Simulation summary

| formula | space group | functional | result |
|---|---|---|---|
| CuAg$_4$Ga$_4$ | I4/mmm, #139 | r2SCAN meta-GGA | worst-axis ρ$_{0λ}$ 12.9 ×10⁻¹⁶ Ω m² |
| Pt2MnGa | P4/mmm | r2SCAN meta-GGA | worst-axis ρ$_{0λ}$ 32.3 ×10⁻¹⁶ Ω m² |
| MgNi$_4$Zn$_5$ | P4/mmm, #123 | r2SCAN meta-GGA | worst-axis ρ$_{0λ}$ 19.5 ×10⁻¹⁶ Ω m² |
| BaAuAl$_2$ | R3m, #160 | r2SCAN meta-GGA | worst-axis ρ$_{0λ}$ 21.6 ×10⁻¹⁶ Ω m² |
| Mg$_3$Zn$_5$ | Cmmm, #65 | r2SCAN meta-GGA | worst-axis ρ$_{0λ}$ 9.69 ×10⁻¹⁶ Ω m² |
| CeRuSi$_2$ | P2$_1$/m, #11 | r2SCAN meta-GGA | worst-axis ρ$_{0λ}$ 37.8 ×10⁻¹⁶ Ω m² |
| CoSnAs | P2$_1$/c, #14 | r2SCAN meta-GGA | worst-axis ρ$_{0λ}$ 34.3 ×10⁻¹⁶ Ω m² |
| Y$_2$Zn$_{16}$Si | R3m, #160 | r2SCAN meta-GGA | worst-axis ρ$_{0λ}$ 21.9 ×10⁻¹⁶ Ω m² |
| Ti$_3$FeNi$_2$ | P4/mmm, #123 | r2SCAN meta-GGA | worst-axis ρ$_{0λ}$ 13.5 ×10⁻¹⁶ Ω m²; spin polarization of the current -35 % |
| Y$_3$Bi$_2$As | P$\bar{3}$m1, #164 | r²SCAN+rVV10 | worst-axis ρ$_{0λ}$ 67.4 ×10⁻¹⁶ Ω m² |
| Ca2Ag3ZnSn4 | P-4m2 | r2SCAN meta-GGA | worst-axis ρ$_{0λ}$ 65.2 ×10⁻¹⁶ Ω m² |
| NbCoNi | Cmcm, #63 | r2SCAN meta-GGA | worst-axis ρ$_{0λ}$ 28.9 ×10⁻¹⁶ Ω m² |